Calculated properties

Task: estimate the DFT-r2SCAN result for Ni₃Ir₃Ga₂ in Pmmm.
Answer: plasma energy ħω_p 2.24 eV, RMS Fermi velocity 2.13 ×10⁵ m/s, ρ_0λ product 23.6 ×10⁻¹⁶ Ω m², ħω_p,min 1.52 eV, maximum Drude plasma frequency 2.65 eV and figure of merit ρλ along the optimal transport axis 18.4 ×10⁻¹⁶ Ω m²

Q: What does DFT-HSE06 give for InGaAlAs3 in I4mm?
A: The theoretical band gap E_g is 0.00 eV.

Q: What does DFT-r2SCAN give for LiBa₂ReN₄ in P2₁/m?
A: The energy above the convex hull is 0.0 meV atom⁻¹, the crystal binding energy relative to isolated atoms is 5.05 eV atom⁻¹, the density is 6.29 g/cc and the ΔH_f (incl. SOC) is -0.997 eV atom⁻¹.

Task: estimate the r²SCAN+SOC result for hole-type charge carriers in SrMgGe in Pnma (remark: The undoped crystal's own electrons and holes change the coefficient by 10 μV/K or more up to 10¹⁹ per cm³ at 600 K and up to 10²⁰ at 900 K, and the second set's often at heavier doping and lower temperature too. Those values, of which some even have their sign reversed, hang on the gap, and on giving electrons and holes the same relaxation time. r2SCAN usually makes a gap too narrow. HSE06 gives these bands a gap of 0.35 eV).
Answer: S (600 K, doping 1e+18 cm⁻³) -32 μV/K, S (600 K, doping 1e+19 cm⁻³) 256 μV/K, S (600 K, doping 1e+20 cm⁻³) 179 μV/K and S (600 K, doping 1e+21 cm⁻³) 69 μV/K

Q: What does DFT-PBEsol give for Ba₂HfSe₄ in I4/mmm?
A: The K_0 is 54 GPa.

Task: estimate the r²SCAN+rVV10 result for CsCuPS₄ in I4/mcm.
Answer: electron effective mass in the ab plane 7.3 m_e and electron effective mass m_e* along the c direction 1.7 m_e

Task: estimate the DFT-r2SCAN result for Ba3GaN3 in P63/m.
Answer: lattice thermal conductivity along the a axis at 300 K from the Boltzmann transport equation with r2SCAN 1.86 W m⁻¹ K⁻¹, lattice thermal cond. κ_latt ∥ b (T = 300 K, r2SCAN, Boltzmann eq.) 1.86 W m⁻¹ K⁻¹, lattice thermal conductivity along [001] at 300 K obtained by solving the BTE with r2SCAN force constants 3.33 W m⁻¹ K⁻¹, mean free path above which phonons carry half of the heat at 300 K (Boltzmann transport, r²SCAN) 23.1 nm, mean κ_lat at 300 K with no phonon–isotope scattering (r2SCAN phonon BTE) 2.36 W m⁻¹ K⁻¹ and proportion of heat-carrying phonon scattering due to four-phonon interactions in an r2SCAN BTE calculation at 300 K 9.8 %

Task: estimate the DFT (LDA) result for BeHgS₂ in P4̄m2 (remark: doubtful: it includes the strain energy of another functional's geometry).
Answer: excess enthalpy over a mechanical mixture of F4̄3m BeS and F4̄3m HgS 77.83 meV atom⁻¹

Task: estimate the DFT-r2SCAN result for a neutral oxygen vacancy defect (VO) in InNbO₄ in P2/c (site 4g at 0.29 0.4 0.06, O-rich).
Answer: E_f (unrelaxed) 5.56 eV and total magnetic moment change ΔM 0.0 μ_B

Q: What does HISS give for ordered Ba₀.₂₅Sr₀.₇₅O in Pm3̄m (-2% biaxial strain in the (001) plane)?
A: The lowest Γ-point phonon frequency excluding acoustic modes (imaginary reported as negative) is 64.37 cm^-1.

Task: estimate the r²SCAN+rVV10 result for C₁₈H₃₂CdN₆O₈ in C2.
Answer: ΔH_f -0.42 eV atom⁻¹

Q: What does DFT-r2SCAN give for La2Rh2Ag in P4/mbm?
A: The 5d-projected local density of states at the Fermi level per eV per lanthanum atom is 0.66, the 4f-projected local density of states at the Fermi level per eV per lanthanum atom is 0.066, the 4d-projected local density of states at the Fermi level per eV per rhodium atom is 0.38 and the 4d-projected local density of states at the Fermi level per eV per silver atom is 0.067.